crystal, space group, theory, remark, magnetic moment [μB/formula unit]
rhombohedral RbSc₈Cl₈, R-3m, PBEsol, the magnetic order is undecided, 4.30
cubic Ga₄As₃P, P-43m, r2SCAN, -, 0.00